{"formula": "CLa3NSn", "sg": "#99", "xc": "DFT-r2SCAN", "unit-cell volume (Z = 1) [Å³]": 159.0}
{"formula": "RbMgIrCl6", "sg": "P312", "xc": "SevenNet-l3i5 (machine-learned potential)", "unit-cell volume [Å³]": 258.7, "number of atoms in the cell": 9}
{"formula": "AlCuSSe", "sg": "#160", "xc": "DFT-PBE", "unit-cell volume (hexagonal axes) [Å³]": 251.5, "number of formula units Z": 3, "volume per atom [Å³]": 20.96}
{"formula": "CsCu3Lu2Se5", "sg": "#63", "xc": "DFT-r2SCAN", "unit-cell volume (44 atoms) [Å³]": 1015}